DFT results

Task: estimate the PET-OMat-S (machine-learned potential) result for Sn3CGe2 [I-4m2, No. 119].
Answer: conventional cell volume 299.4 Å³, number of atoms in the cell 12 and volume per atom 24.95 Å³

Q: What does r²SCAN give for AcAlTeO6 [P-31c]?
A: The unit cell volume (18 atoms) is 243.9 Å³.

Q: What does MACE-MPA-0 (machine-learned potential) give for HfZr2Ge2O10 [R-3m, No. 166]?
A: The unit-cell volume (hexagonal axes) is 471.7 Å³ and the number of atoms in the cell is 45.

Task: estimate the r²SCAN result for La3Ti2N6 [I4/mmm, No. 139].
Answer: unit cell volume 320.1 Å³ and number of formula units Z 2

Task: estimate the SG4 result for Ca8AgPd3 [P422].
Answer: unit cell volume (12 atoms) 330.5 Å³

Task: estimate the PBE result for BaSrTl6 [P4/mmm, No. 123].
Answer: cell volume 262.2 Å³ and number of atoms in the cell 8

Task: estimate the r2SCAN+rVV10 result for HgBe4Te5 [P-4m2, No. 115].
Answer: unit-cell volume 492.2 Å³ and number of atoms in the cell 20

Task: estimate the r²SCAN result for W2Mn3Co [R-3m, No. 166].
Answer: unit-cell volume (hexagonal axes, Z = 3) 216.8 Å³ and volume per atom 12.05 Å³

Q: What does r²SCAN give for (NH4)3Al2(PO4)3 [C2/c, No. 15]?
A: The volume of the conventional unit cell is 1121 Å³ and the number of atoms in the cell is 128.

Task: estimate the SevenNet-0+D3(BJ) (machine-learned potential) result for GaSe [P-6m2, No. 187].
Answer: unit cell volume (8 atoms) 198.4 Å³

Task: estimate the AM05 result for CaSF [C2/m, No. 12].
Answer: unit cell volume 220.2 Å³ and number of formula units Z 4

Q: What does r²SCAN give for LiCuAl2Se4 [I-4, No. 82]?
A: The unit cell volume is 355.4 Å³, the number of formula units Z is 2 and the volume per atom is 22.21 Å³.

Q: What does r2SCAN+D3(BJ) give for CsKLi2O2 [Cm]?
A: The unit cell volume (12 atoms) is 209.1 Å³ and the volume per atom is 17.42 Å³.

Task: estimate the PBEsol result for Fe5Cu4Pt [P4/mmm, No. 123].
Answer: unit cell volume 118.2 Å³, number of atoms in the cell 10 and volume per atom 11.82 Å³

Task: estimate the PET-OMat-S (machine-learned potential) result for Si8C2SnGe5 [Fmm2, No. 42].
Answer: conventional cell volume (64 atoms) 1222 Å³ and volume per atom 19.09 Å³

Task: estimate the PBEsol result for Zn2Ga3AlO8 [R-3m, No. 166].
Answer: unit-cell volume (hexagonal axes, 42 atoms) 426.5 Å³

Q: What does r²SCAN give for Lu27In7ZrN35 [R3, No. 146]?
A: The unit-cell volume (hexagonal axes) is 2753 Å³ and the number of formula units Z is 3.

Q: What does PBEsol give for Na2YLaTe4 [P2/m, No. 10]?
A: The volume of the conventional unit cell is 256.7 Å³, the number of atoms in the cell is 8 and the volume per atom is 32.09 Å³.

Task: estimate the r2SCAN+rVV10 result for GaB4As5 [I-4m2].
Answer: unit-cell volume (Z = 2) 303.6 Å³

Q: What does SevenNet-l3i5 (machine-learned potential) give for Pb2CGe [R3m]?
A: The unit-cell volume (hexagonal axes, 12 atoms) is 314.9 Å³ and the volume per atom is 26.24 Å³.

Task: estimate the r²SCAN result for Sr3MgGe2O8 [C2/c, No. 15].
Answer: unit-cell volume 758.2 Å³ and number of formula units Z 4

Q: What does Stillinger-Weber (force field) give for Hg3Zn3S5Se [P3m1, No. 156]?
A: The unit-cell volume is 274.2 Å³ and the number of atoms in the cell is 12.

Task: estimate the TPSS result for CoPt4Ni3 [I4/mmm, No. 139].
Answer: cell volume 210.1 Å³ and number of formula units Z 2

Q: What does MACE-MPA-0 (machine-learned potential) give for SrSnSe2 [Cm, No. 8]?
A: The cell volume is 241.1 Å³, the number of atoms in the cell is 8 and the volume per atom is 30.14 Å³.